DFT results

Sr2PI (R-3m) (on the lattice of Ca2PI) was studied in HSE06@PBE, where its calculated direct gap Eg,dir equals 1.895 eV. Within r2SCAN, stannite-type copper cobalt tin sulfide is found to have a theoretical density of 4.64 g/cm³ and a ΔE vs. competing phases of -8 meV atom⁻¹. As measured, Cu2CoSnS4 (I-42m) has a density of 4.56 g/cm³ (tetragonal, calculated from lattice parameters, X-ray). TlBa2NbO6 (R-3) was studied in r2SCAN+rVV10, where its total magnetic moment per atom equals 0.0 Bohr magnetons per atom. Within MS2, tetragonal Al2GaP3 (I-4m2, tetragonal) (remark: doubtful: it includes the strain energy of another functional's geometry) is found to have a formation energy of -0.6 eV atom⁻¹. InZr2C MAX phase was studied in r2SCAN, where its total magnetic moment per atom equals 0.0 Bohr magnetons per atom. Within r2SCAN+rVV10, AgAuBr4 (I4/mcm) is found to have a calculated band-gap energy of 0.8 eV. rhombohedral CuBa2O2Cl (R-3m, rhombohedral) was studied in PET-MAD-S 1.6 (machine-learned potential), where its lowest optical-branch frequency at the BZ center (negative for an imaginary mode) equals 45.10 cm-1, its lattice thermal conductivity at 300 K, averaged over x, y and z equals 3.449 W/m-K, its phonon thermal conductivity perpendicular to the c-axis at 300 K equals 3.888 W/m-K, its κL,c(300 K) equals 2.571 W/m-K and its average lattice thermal conductivity of the isotopically pure crystal at 300 K equals 3.475 W/m-K. hexagonal hafnium nitride (P6_3/mmc, hexagonal) was studied in PBE, where its unit cell dimension a equals 3.159 Å, its c-axis length equals 5.452 Å, its theoretical density equals 13.56 g/cm³, its nearest-neighbor distance averaged over all atoms equals 2.277 Å and its shortest interatomic distance equals 2.277 Å. Measurements on HfN (Fm-3m) find a density of 13.8 g/cm³. Within optB88-vdW, tetragonal Pb2ScSbO6 (P4/mmm, tetragonal) (-3% axial strain in the [110] direction) is found to have a harmonic mean of the directional hole effective masses of 0.529 m_e. cubic InLi (Pm-3m, cubic) was studied in r2SCAN, where its total EPC strength λ equals 0.716 and its mean free path le of conduction electrons at 300 K equals 8.393 nm. α-boron ((10-10) in-plane biaxial strain of -1.6%) was studied in HSE06@PBE, where its calculated band-gap energy equals 1.8 eV. In the lab, unstrained B (β, R-3m) shows a band gap of 1.5 eV (300 K). Ba2YNbO6 (Fm-3m) was studied in the RPA on formation and cohesion (on PBEsol's orbitals), where its formation energy in the random phase approximation equals -3.34 eV atom⁻¹.